Au₃FeTi₄ (space group P4/mmm, #123), ε_biax = +0.75% in the (110) plane by r2SCAN meta-GGA -> DOS within ~0.2 eV of EF 1.053 states/eV per atom, energy difference ΔE with respect to the unstrained lattice 0.835 meV per atom, mean in-plane stress σ∥ (positive = tensile) 1.382 GPa
CeNiAlSi3 (space group Cmcm) by DFT-LDA (remark: doubtful: it includes the strain energy of another functional's geometry) -> CeNiAl₄–CeNiSi₄ mixing energy (Cmcm endmembers as reference) -22.17 meV per atom
elpasolite AlNaRb₂F₆ (space group Fm3̄m, #225) by r2SCAN meta-GGA -> volume per atom 14.2 Å³/atom
La3Zr (space group I4/mmm) by r2SCAN meta-GGA -> Vzz(Zr) -4.16 ×10²¹ V/m², (Vxx − Vyy)/Vzz at the Zr site 0.00, modulus of the zirconium nuclear quadrupole coupling e²Qq/h 17.7 MHz, highest Zr NQR frequency 5.32 MHz